Formula; Space group; Case; Theory; Result
GaPO₄·H₂O; C2/c; -; r2SCAN; "electron DOS mass mde 0.49 m0; CB effective density of states at room temperature 8.7e+18 per cm³; energy separation to the next conduction band 1.87 eV; hole effective mass mp* 2.9 m0; valence-band density-of-states effective mass 2.7 m0; effective valence band density of states (300 K) 1.1e+20 per cm³"
Sr₅PbO₆; C2/m; -; HSE06; theoretical energy band gap 4.18 eV
(201̄)-oriented Fe₈In₂Si surface; C2/m; -; r2SCAN; E_vac − EF 4.51 eV
Mg3RhGa2; Immm; -2% uniaxial strain along [100]; r2SCAN; distance from rhodium to the furthest atom in its first coordination sphere 2.718 angstrom